Simulation summary

[r2SCAN+rVV10] C5H4N2O3S2 [P-1]: volume of the conventional unit cell (32 atoms) = 340.8 Å³